DFT results

r2SCAN+rVV10 predicts that CrPSe3S (C2/m) has an electric field gradient (EFG) Vzz at sulfur nuclei of 15.3 ×10²¹ V/m², an EFG asymmetry parameter η at the S site of 0.16, a S quadrupolar coupling magnitude of 25.6 MHz and a highest nuclear quadrupole resonance frequency of sulfur of 12.9 MHz. DFT (r2SCAN) gives intermetallic Pd6CuBi (P4/mmm, No. 123) a Fermi-level density of states of 0.74 per eV per atom. r2SCAN with spin–orbit coupling gives gallium aluminum telluride (GaAlTe2) (P-6m2, No. 187) (remark: The undoped crystal's own electrons and holes change the coefficient by 10 μV/K or more up to 10¹⁸ per cm³ at 900 K, and the second set's often at heavier doping and lower temperature too. Those values hang on the gap, and on giving electrons and holes the same relaxation time. r2SCAN usually makes a gap too narrow. HSE06 gives these bands a gap of 1.10 eV) an intrinsic Seebeck coefficient at 600 K of 33 uV/K. DFT (r2SCAN) predicts that Ti(IO3)4 (P-1, No. 2) has a strongest IR peak position of 617 cm^-1, a band strength A of the most intense IR absorption of 4321 km/mol, a summed IR intensity ΣI_IR of 21666 km/mol and an ωLO,max of 877 cm^-1. r2SCAN+U predicts that Ba2CoGe2O7 (P-421m) has a computed energy gap of 2.85 eV. DFT (PBEsol) predicts that B substituting for C in Mg2Ti4CN (P-3m1) (1 in 4) has a ΔE_sub of 1.44 eV. DFT (r2SCAN) gives B2 MgRh a Rh 4d contribution to N(EF) in states per eV per Rh atom of 0.58. r2SCAN+rVV10 shifted to the HSE06 gap predicts that Y6PtI10 (P-1) has a static refractive index n(0) of 2.65, an optical dielectric constant of 7.04, a real part of the complex refractive index at 589 nm of 2.21, an optical anisotropy Δn in the long-wavelength limit of 0.131, a Δn(589 nm) of 0.209 and a direct optical absorption onset E_onset at 1 μm⁻¹ of 1.23 eV. DFT (PBEsol) predicts that a (010) surface slab of barium silver nitride (Ba4Ag2N) (thickness: approx. 12 Å, indexing: ordered cell, substitution: Ca for outermost Ba) has an electronic density of states near the Fermi level (within about 0.2 eV) of 0.834 states/eV per atom. DFT (r2SCAN) predicts that Ag3PtCl6F2 (C2/m, No. 12) has a volume per atom of 21.4 Å³ per atom. r2SCAN+rVV10, from the optical spectrum predicts that ZrCo3B2 (P6/mmm) has a free-carrier plasma frequency ωp of 4.68 eV. DFT (r2SCAN) gives iron aluminum carbide (Fe8Al4C) (Pmm2, No. 25) a volume per atom of 12.0 Å³ per atom. DFT (r2SCAN) predicts that intermetallic CuInSn (C2/m, No. 12) has a CIELAB lightness L* of 92, a color coordinate a* of 0.00, a b* coordinate in CIELAB colour space of 2 and a chroma C* of 2. DFT (r2SCAN) gives a K2MoO3S(001) slab (C2/m, No. 12) (terminated by S over O) a mean tensile surface stress (τ11 + τ22)/2 of 0.4 N/m. HSE06 on a learned potential's paths gives Al vacancy hopping in zinc-blende AlN (ion charge: 3, path: the easiest) an activation energy for migration of 2.30 eV. r2SCAN+rVV10 predicts that TlSbSe2 (P2_1/m, No. 11) has a dE_g/dP of -57.2 meV/GPa, a computed dE_g/d ln V of 1.77 eV, a computed slope of the minimum direct gap vs. ln(V/V0) of 1.88 eV and a bulk modulus of 30.9 GPa. r2SCAN+rVV10 gives rubidium plutonium vanadium sulfide (Rb3Pu3VS8) (R-3m, No. 166) a density of states at the Fermi level with spin-orbit coupling of 0.68 per eV per atom. hybrid DFT (HSE06) gives K3Mn2Br2Cl5 (I4/mmm, No. 139) a magnitude of the largest Mn magnetic moment within atomic spheres of 4.44 μ_B. r2SCAN+rVV10 gives scandium hafnium telluride (ScHfTe4) (P2/m, No. 10) (remark: metallic, and in good metals electrons carry most of the heat) a B/G of 1.96, a vl of 2.75 km s⁻¹, a transverse sound velocity of 1.51 km s⁻¹, a vm of 1.68 km s⁻¹, a Debye temp. of 161 K and a κ_min of 0.33 W/(m K). DFT (r2SCAN) predicts that an intermetallic Zr2NbZn(101) slab (P4/mmm, No. 123) (terminated by a half-occupied layer of Nb over Zr) has an electron work function of 3.47 eV. DFT (r2SCAN) predicts that the (12-32) surface of Ca2Au17 (R-3m) has a surface energy γ of 0.86 J m-2. DFT (r2SCAN) gives iron platinum nitride (Fe7PtN2) (Fm-3m, No. 225) an absorption cross section per particle volume (C_abs/V) for a small sphere immersed in water, 400 to 700 nm of 14 μm²/μm³ and an absorption cross section per particle volume (C_abs/V) for a small sphere immersed in water, 700 to 1350 nm of 5.3 μm²/μm³. DFT-LDA gives intermetallic Fe6PtPdNi2 (P4mm, No. 99) an electronic density of states near the Fermi level (within about 0.2 eV) of 1.026 states/eV per atom, a degree of spin polarisation around EF of -31.24 % and a highest spin magnetic moment among all atomic sites of 2.693 μ_B. DFT (PBEsol) predicts that scandium tantalum carbide (Sc2Ta3C4) (C2/m, No. 12) has a softest optical mode frequency at q = 0 (negative if unstable) of 138.8 cm^-1.